DFT results

[DFT-r2SCAN] eta-AuSn₄ in Ccce, #68, (110) surface plane, terminated by Sn over Sn: mean in-plane tensile surface stress = 1.1 N/m
[DFT-r2SCAN] CdZnS2 in P-4m2, (001) surface, ending in half a plane of Cd over S: mean in-plane tensile surface stress = -0.2 N/m